LuScPt2 (No. 225), wavelength: 633, thickness: 10; PBEsol, from the optical spectrum; plasma energy of the free electrons: 6.93 eV
β-lithium aluminide; r²SCAN, from the optical spectrum; plasma energy of the free electrons: 2.61 eV
Mg2Pd4SnSi (R-3m); r²SCAN, from the optical spectrum; plasma energy of the free electrons: 6.58 eV
Heusler MgPd2In; r²SCAN, from the optical spectrum; plasma energy of the free electrons: 8.01 eV
Ir2GaGe (No. 225), wavelength: 800, thickness: 10; PBEsol, from the optical spectrum; plasma energy of the free electrons: 6.04 eV
BaPtGe (No. 198); r²SCAN, from the optical spectrum; plasma energy of the free electrons: 2.43 eV
Hf5Te4 (No. 87); r²SCAN, from the optical spectrum; plasma energy of the free electrons: 2.70 eV
PdSn (No. 221), wavelength: 633, thickness: 10; PBE, from the optical spectrum; plasma energy of the free electrons: 7.11 eV
zirconium tin carbide MAX phase; r²SCAN, from the optical spectrum; plasma energy of the free electrons: 4.89 eV
Pd5SbAs (No. 123); r²SCAN, from the optical spectrum; plasma energy of the free electrons: 4.74 eV
ThSb (Fm-3m); r²SCAN, from the optical spectrum; plasma energy of the free electrons: 4.84 eV
HfWB4 (No. 71), wavelength: 633, thickness: 10; PBEsol, from the optical spectrum; plasma energy of the free electrons: 6.77 eV
AcBiI (No. 63); r²SCAN+rVV10, from the optical spectrum; plasma energy of the free electrons: 3.17 eV
ZrTa2AlC2 (No. 194); r²SCAN, from the optical spectrum; plasma energy of the free electrons: 3.84 eV
BaMg4B5 (P4/mmm); r²SCAN, from the optical spectrum; plasma energy of the free electrons: 4.35 eV